Simulation summary

At the DFT-r2SCAN level, the B 1s core level of MgB4 in Pnma (reference: ZrB2, in space group 191) shows a binding energy below the valence band edge of 188.18 eV, a core-level shift (CLS) of 0.28 eV, an initial-state BE shift of -0.12 eV and a final-state screening contribution to the chemical shift of 0.40 eV.
According to DFT-HSE06, the Ag 3d5/2 core level of AgTa(PO4)2 in C2/m has a binding energy below the valence band edge of 364.23 eV.
According to DFT-HSE06, the germanium 3d5/2 core state in chalcopyrite MgGeP2 has a binding energy below the valence band edge of 29.01 eV.
At the DFT-HSE06 level, the silicon 2p3/2 core state in tetragonal Ba2MgSi2O7 shows a binding energy below the valence band edge of 98.08 eV.